DFT results

Zr3Hf2CaN6 (space group C2/m) / r²SCAN / elastic constant (C44): 199 GPa / elastic constant (C55): 161 GPa / elastic constant (C66): 155 GPa / elastic constant (C15): 22.5 GPa / elastic constant (C25): -13.7 GPa / elastic constant (C35): -7.1 GPa
Mo11V (space group Immm) / r²SCAN / elastic constant (C11): 423 GPa / elastic constant (C12): 158 GPa / elastic constant (C13): 220 GPa / elastic constant (C22): 487 GPa / elastic constant (C23): 156 GPa / elastic constant (C33): 424 GPa
BaAs2 (space group Pc) / r²SCAN+rVV10 and r²SCAN / elastic constant (C11): 70.0 GPa / elastic constant (C12): 24.2 GPa / elastic constant (C13): 27.1 GPa / elastic constant (C22): 59.4 GPa / elastic constant (C23): 22.0 GPa / elastic constant (C33): 69.7 GPa
ordered La2Br2.5Cl0.5 (space group C2/m) / r²SCAN+rVV10 / elastic constant (C46): -5.7 GPa
GaCu2LaGe (space group P4/nmm) / r²SCAN / elastic constant (C11): 185 GPa / elastic constant (C12): 39.3 GPa / elastic constant (C13): 75.0 GPa / elastic constant (C33): 146 GPa / elastic constant (C44): 69.1 GPa / elastic constant (C66): 47.2 GPa
Pd3FeBi2O8 (space group P-1) / r²SCAN+U / elastic constant (C24): 6.0 GPa / elastic constant (C25): 0.6 GPa / elastic constant (C26): 0.9 GPa / elastic constant (C34): 36.6 GPa / elastic constant (C35): -8.7 GPa / elastic constant (C36): -4.4 GPa
CuB2O4 (space group I-42d) / r²SCAN / elastic constant (C11): 388 GPa / elastic constant (C12): 100 GPa / elastic constant (C13): 107 GPa / elastic constant (C33): 312 GPa / elastic constant (C44): 112 GPa / elastic constant (C66): 92.5 GPa
KZn(HPO4)(H2PO4)·H2O (space group P-1) / r²SCAN / elastic constant (C24): -0.4 GPa / elastic constant (C25): -1.4 GPa / elastic constant (C26): -2.3 GPa / elastic constant (C34): -6.8 GPa / elastic constant (C35): 2.0 GPa / elastic constant (C36): -7.6 GPa
RhPtBa2N2 (space group Pmmm) / r²SCAN / elastic constant (C11): 256 GPa / elastic constant (C12): 45.9 GPa / elastic constant (C13): 46.6 GPa / elastic constant (C22): 267 GPa / elastic constant (C23): 58.1 GPa / elastic constant (C33): 126 GPa
Sr2Pd3GaAl4 (space group P-4m2) / r²SCAN / elastic constant (C11): 108 GPa / elastic constant (C12): 50.9 GPa / elastic constant (C13): 75.7 GPa / elastic constant (C33): 102 GPa / elastic constant (C44): 25.1 GPa / elastic constant (C66): 16.9 GPa
Sc4GeTe3 (space group I4/mmm) / r²SCAN / elastic constant (C11): 171 GPa / elastic constant (C12): 23.2 GPa / elastic constant (C13): 25.1 GPa / elastic constant (C33): 126 GPa / elastic constant (C44): 29.6 GPa / elastic constant (C66): 31.7 GPa
ordered Sr0.25Ca0.75Te (space group Cmmm) / r²SCAN+rVV10 / elastic constant (C44): 19.3 GPa / elastic constant (C55): 40.4 GPa / elastic constant (C66): 19.4 GPa
Sr2ScAlSe5 (space group Cmc21) / r²SCAN+rVV10 / elastic constant (C44): 22.7 GPa / elastic constant (C55): 38.6 GPa / elastic constant (C66): 30.8 GPa
Sn4In2Sr3 (space group C2/m) / r²SCAN / elastic constant (C44): 14.9 GPa / elastic constant (C55): 19.7 GPa / elastic constant (C66): 29.4 GPa / elastic constant (C15): -0.3 GPa / elastic constant (C25): -4.8 GPa / elastic constant (C35): -5.1 GPa
Rh4Mn (space group I4/m) / r²SCAN / elastic constant (C11): 364 GPa / elastic constant (C12): 146 GPa / elastic constant (C13): 176 GPa / elastic constant (C33): 340 GPa / elastic constant (C44): 162 GPa / elastic constant (C66): 132 GPa
C11H16ClN5O2 (space group Cc) / r²SCAN+rVV10 / elastic constant (C44): 7.0 GPa / elastic constant (C55): 11.0 GPa / elastic constant (C66): 5.5 GPa / elastic constant (C15): 3.3 GPa / elastic constant (C25): 1.0 GPa / elastic constant (C35): -1.0 GPa
Sr2TbRuO6 (space group P21/c) / r²SCAN / elastic constant (C11): 231 GPa / elastic constant (C12): 132 GPa / elastic constant (C13): 92.5 GPa / elastic constant (C22): 234 GPa / elastic constant (C23): 80.0 GPa / elastic constant (C33): 281 GPa
Zn4LaCa (space group Immm) / r²SCAN / elastic constant (C11): 101 GPa / elastic constant (C12): 40.4 GPa / elastic constant (C13): 36.6 GPa / elastic constant (C22): 57.2 GPa / elastic constant (C23): 38.6 GPa / elastic constant (C33): 104 GPa
Cu2LaSrSb2 (space group P-3m1) / r²SCAN+rVV10 / elastic constant (C11): 141 GPa / elastic constant (C12): 48.2 GPa / elastic constant (C13): 37.1 GPa / elastic constant (C33): 89.4 GPa / elastic constant (C44): 40.2 GPa / elastic constant (C14): 3.8 GPa
Ta2MnS6 (space group C2/m) / r²SCAN+rVV10 / elastic constant (C11): 39.9 GPa / elastic constant (C12): 9.6 GPa / elastic constant (C13): 16.4 GPa / elastic constant (C22): 216 GPa / elastic constant (C23): 29.2 GPa / elastic constant (C33): 175 GPa
Sn (space group P6/mmm) / r²SCAN / elastic constant (C11): 89.6 GPa / elastic constant (C12): 62.6 GPa / elastic constant (C13): 8.4 GPa / elastic constant (C33): 148 GPa / elastic constant (C44): 27.8 GPa
ordered AuSe0.5S0.5 (space group Cm) / r²SCAN+rVV10 / elastic constant (C44): 19.0 GPa / elastic constant (C55): 17.2 GPa / elastic constant (C66): 4.9 GPa / elastic constant (C15): -11.4 GPa / elastic constant (C25): 5.7 GPa / elastic constant (C35): -6.3 GPa
C16H14N2O4 (space group P-1) / r²SCAN+rVV10 / elastic constant (C11): 30.7 GPa / elastic constant (C12): 31.1 GPa / elastic constant (C13): 17.9 GPa / elastic constant (C22): 51.4 GPa / elastic constant (C23): 18.8 GPa / elastic constant (C33): 17.4 GPa
LiTcO4·3H2O (space group P6_3mc) / r²SCAN+rVV10 / elastic constant (C11): 72.2 GPa / elastic constant (C12): 28.1 GPa / elastic constant (C13): 11.5 GPa / elastic constant (C33): 34.6 GPa / elastic constant (C44): 13.3 GPa